Calculated properties

PET-OMat-S (machine-learned potential) predicts that Ge substituting for Si in Hf5Si3 [P63/mcm] (1 in 18) has a substitutional energy of 0.16 eV.

r²SCAN gives K2NiH6 [Fm-3m] an electron DOS effective mass of 1.6 mₑ, an effective density of states at the conduction band edge at 300 K of 4.9e+19 cm^-3, an energy offset of the second conduction band from the first of 2.10 eV and an energy offset between the first and second valence bands of 0.00 eV.

GW (G0W0 from r2SCAN) gives ErMoB4 [Pbam] (remark: 4f levels left out) a calculated Eg of 0.42 eV.

HSE gives EuGd(PO4)2 [I-4m2] a calculated smallest direct band-gap energy Eg,dir of 3.39 eV.

r2SCAN+rVV10 gives C6H18N16O6 [P-1] an electron DOS effective mass of 5.2 mₑ, an effective density of states at the conduction band edge at 300 K of 2.9e+20 cm^-3, an energy offset of the second conduction band from the first of 0.08 eV, an effective mass (holes) of 6.7 mₑ, a mdh* of 7.7 mₑ and an effective valence band density of states (300 K) of 5.4e+20 cm^-3.

LDA predicts that the (1 0 1) surface plane of La2Sb [P4/nmm] (12.3 Å thick film) has a vacuum work function of 2.71 eV.

r²SCAN predicts that Sc2SnS4 [Cmcm] has a mean atomic volume of 21.5 Å^3/atom.

r²SCAN predicts that the (0 0 1) surface plane of Ru6AlSi5 [Immm] (terminated by Ru2Si2 over Ru2AlSi) has an azimuthally averaged tensile surface stress of 4.5 N/m.

r²SCAN predicts that Sc2ZrAgO [P4/mmm] has a Sc-3d N(EF) per eV per Sc atom of 0.53, a Zr-4d N(EF) per eV per Zr atom of 0.72, an Ag-4d N(EF) per eV per Ag atom of 0.095 and an O-2p N(EF) per eV per O atom of 0.023.

r2SCAN+rVV10 predicts that Cu3SbTe4 [C2/m] has a mean imaginary relative permittivity ε″ due to interband transitions in the 800–2500 nm range of 42.7, a spectrally averaged (700–1350 nm) volume-normalised absorption of a small nanosphere in water of 4.0 μm² per μm³ and a spectrally averaged (400–700 nm) volume-normalised absorption of a small nanosphere in water of 15.6 μm² per μm³.

r²SCAN predicts that hexagonal K3Sb has a modulus of rigidity (G) of 7 GPa and a Young's modulus of 18 GPa.

r²SCAN predicts that Pu(BH4)3 [Fm-3c] has a largest magnetic moment from the spin density integrated over an atomic sphere of 4.41 μB.

PET-OMAD-S (machine-learned potential) gives Mn6Fe3Co2Ni [Cm] ((001)-plane biaxial strain: +1.5%, cell clamped out of plane) an E_strain of 8.919 meV/atom and a mean in-plane normal stress in the tension-positive convention of 9.089 GPa.

HSE06+SOC gives electrons in the conduction band of HfZr2Pd4As4 [Pm] a Seebeck coefficient S at T = 300 K and doping concentration 1e+18 cm⁻³ of -4 μV/K, a Seebeck coefficient S at T = 300 K and doping concentration 1e+19 cm⁻³ of -4 μV/K, a Seebeck coefficient S at T = 300 K and doping concentration 1e+20 cm⁻³ of -7 μV/K and a Seebeck coefficient S at T = 300 K and doping concentration 1e+21 cm⁻³ of -14 μV/K.

GGA-PBEsol predicts that K2AgAsSeS3 [Cm] has an avg. NN distance at the K site (4 neighbors) of 3.134 Å.

TASK predicts that Y3PtLi2 [P-3m1] has an electronic density of states near the Fermi level (within about 0.2 eV) of 0.513 states/eV per atom.

r2SCAN+rVV10 with HSE06 band edges gives P-62m TaN(11-20) on P42/mnm MnO2(100) (remark: this method failed a lab check: a barrier's change between two metals on one substrate) an n-type Schottky barrier of 0.14 eV and a p-type Schottky barrier of 1.63 eV.

r²SCAN predicts that Ti2RuPd [P4/mmm] has a principal EFG component Vzz at the Ti site of 0.42 ×10²¹ V/m², an EFG asymmetry (Ti) of 0.00, an absolute value of the nuclear quadrupole coupling constant of titanium of 2.52 MHz, a Ti NQR frequency ν_NQR (highest line) of 0.540 MHz, a principal EFG component Vzz at the Ru site of 3.30 ×10²¹ V/m² and an EFG asymmetry (Ru) of 0.00.

GGA-PBEsol predicts that ScZr2Al [I4/mmm] (remark: without LO-TO splitting) has a maximum zone-center phonon frequency (no LO-TO splitting) of 258 1/cm.

r2SCAN+rVV10 predicts that C4H6CdClN3O3S [P-1] has a mean Cl Bader volume of 30.3 Å3.

r²SCAN gives ScRh3Sn2 [P-3m1] an ε2 at 3 eV excluding the intraband (Drude) term of 14 and an ε2 at 5 eV excluding the intraband (Drude) term of 9.6.

r2SCAN+rVV10 gives Au(001) on top of MgTiO3(10−14) (remark: this method failed a lab check: a work of adhesion's change between two substrates) a separation work of 0.75 J m-2, a work of adhesion Wad (at most 2γ_metal) of 0.75 J m-2 and a contact angle of 117 deg.

r²SCAN gives Cu3Au-type PaIr3 an electron occupation of the 6d subshell per protactinium atom of 3.4, a mean energy of the filled protactinium 6d states measured from the Fermi level of -4.11 eV, an electron occupation of the 5f subshell per protactinium atom of 1.7, a mean energy of the filled protactinium 5f states measured from the Fermi level of -2.49 eV, an electron occupation of the 5d subshell per iridium atom of 7.7 and a mean energy of the filled iridium 5d states measured from the Fermi level of -3.26 eV.

DD-RSH-CAM predicts that a neutral Ag vacancy (site 2 of 2) in Ag2GaAlO4 [I-4] (32-atom cell) has a net spin magnetization integrated over the cell of 1 μB.

r2SCAN+U gives Ca2MnPaO6 [P2_1/c] a distance to the convex hull of 61 meV/atom, a mass per unit volume of 5.77 g/cm3 and a spin-orbit-corrected formation energy per atom of -3.265 eV atom⁻¹.

r2SCAN+rVV10 with HSE06 band edges predicts that a ZrSSe/PtTeSe heterobilayer has a conduction-band offset (ZrSSe minus PtTeSe) of -0.375 eV.

HSE gives Al2Ti2GeO9 [R-3c] (temperature: 300) a BTE-calculated κ_latt in the direction of easiest heat flow at 300 K (DFT-HSE06) of 10.39 W m-1 K-1, an isotopically pure mean κL at 300 K (HSE06, BTE) of 10.41 W m-1 K-1, a 4-phonon scattering normalised by total scattering for heat-transporting modes at 300 K (phonon Boltzmann equation, HSE06 hybrid DFT) of 2.6 %, a phonon mean free path at 50% cumulative lattice thermal conductivity at 300 K (BTE, HSE06) of 45.7 nm, an a-axis lattice thermal conductivity at 300 K (BTE, HSE06) of 10.39 W m-1 K-1 and a lattice contribution to the thermal conductivity along b at 300 K (Boltzmann transport, HSE06 hybrid functional) of 10.39 W m-1 K-1.

r2SCAN+U predicts that Ag3CoF6 [P21/c] has a modulus of rigidity (G) of 9 GPa and a Young's modulus of 25 GPa.

PET-MAD-S 1.6 (machine-learned potential) predicts that BaRh3B2 [P6/mmm] has a bulk elastic modulus of 175 GPa.

r²SCAN gives CaMg6Ga [Amm2] a L* of 93, an a* (CIELAB colour) of -1, a b* (CIELAB color) of 2 and a C* of 2.

GGA-PBEsol gives Cs3WO8 [I-42m] an electronic density of states near the Fermi level (within about 0.4 eV) of 0.379 states/eV per atom.

r2SCAN with HSE06 band edges predicts that the Al_Ge defect in high-temperature BaGeO3 has a number of singly occupied orbitals in the +1 charge state of 0.00, a number of singly occupied orbitals in the 0 charge state of 1 and a number of singly occupied orbitals in the -1 charge state of 0.00.